Compound & Space group & Case & Method & δ$_{IS}$ (Sb, rel. to InSb) [mm/s] & Mössbauer quadrupole coupling of antimony [mm/s] & V$_{zz}$(Sb) [×10²¹ V/m²] & Asymmetry parameter of the electric field gradient at Sb \\
\hline
NiSrSb & P6$_3$/mmc, hexagonal & antimony-121 Mössbauer spectra & r²SCAN+rVV10 & 1.83 & 0.38 & -0.88 & 0.00 \\